Simulation summary

With GGA-PBEsol, we obtain for InCu₂SeS₂ (space group Cc) a unit cell volume of 488.2 Å³ and a number of formula units Z of 4.
With WC, we obtain for SbAuNiSn (space group P3m1) a unit cell volume of 78.87 Å³, a number of formula units Z of 1 and a volume per atom of 19.72 Å³.
With revTPSS, we obtain for Ga₃InP₃As (space group P1) a unit cell volume of 177.8 Å³, a number of formula units Z of 1 and a volume per atom of 22.22 Å³.
With GGA-PBEsol, we obtain for Mg5Hg4Sb (space group P4/mmm) a unit cell volume of 210.0 Å³, a number of atoms in the cell of 10 and a volume per atom of 21.00 Å³.
Calculations on SnThI₆ (space group P3̄1c) with r2SCAN+rVV10 yield a unit cell volume of 694.9 Å³ and a number of formula units Z of 2.
Calculations on AuAg₂Na₃F₆ (space group C2/m) with GGA-PBEsol yield a unit cell volume (24 atoms) of 359.3 Å³ and a volume per atom of 14.97 Å³.
With PBE0, we obtain for CsVO3 (space group Pbcm) (remark: it relaxed far from the starting structure) a unit cell volume (20 atoms) of 441.0 Å³ and a volume per atom of 22.05 Å³.
With r²SCAN, we obtain for Na2Pb2O3 (space group I213) a unit cell volume (28 atoms) of 484.7 Å³ and a volume per atom of 17.31 Å³.
Calculations on CdSb (space group Pbca) with GGA-PBE yield a unit cell volume of 484.5 Å³, a number of formula units Z of 8 and a volume per atom of 30.28 Å³.
With r²SCAN, we obtain for PbAl₂BaO₆ (space group R3̄) a unit cell volume (hexagonal axes, 30 atoms) of 446.2 Å³.
Calculations on In₂La₅K₂Te₆ (space group P6₃mc) with r2SCAN+rVV10 yield a unit cell volume of 1059 Å³, a number of formula units Z of 2 and a volume per atom of 35.29 Å³.
With SevenNet-0+D3(BJ) (machine-learned potential), we obtain for Ti₂N₂O (space group Cmc2₁) a unit cell volume (Z = 4) of 306.7 Å³.
With r2SCAN+D3(BJ)-ATM, we obtain for Sr2ScTaO6 (space group R-3) a unit cell volume (hexagonal axes, 30 atoms) of 390.9 Å³ and a volume per atom of 13.03 Å³.
Calculations on Si₄C₃Ge (space group R3m) with rev-vdW-DF2 yield a unit cell volume (hexagonal axes, Z = 3) of 318.3 Å³ and a volume per atom of 13.26 Å³.
With r²SCAN, we obtain for Li2Yb8O9 (space group R-3m) a unit cell volume (hexagonal axes) of 727.9 Å³ and a number of formula units Z of 3.
With GGA-PBEsol, we obtain for Sn₂FeBa₃O₉ (space group P3̄m1) a unit cell volume of 201.0 Å³ and a number of formula units Z of 1.